First-principles data

r2SCAN run on MoNi2Pt2 (C2/m) finished: bare Drude plasma energy = 3.77 eV, minimum Drude plasma frequency over polarization directions = 3.19 eV, plasmonic FOM (−Re ε/Im ε) at 633 nm = 0.05, solar absorptance α_s (opaque) = 32 %, visible transmittance T_vis at a film thickness of 10 nm = 8 %, hyperbolic window width = 0.00 eV
r2SCAN run on RbF3 (P212121) finished: electron effective mass m* = 28.00 m_e
r2SCAN run on TaVB (Pnma) finished: single-crystal elastic constant C44 = 193 GPa, single-crystal elastic constant C55 = 135 GPa, single-crystal elastic constant C66 = 206 GPa
r2SCAN run on VTaGe4 (C2/m), pressure: 20 GPa finished: lowest zone-center optical phonon frequency (negative if imaginary) = 160.1 cm-1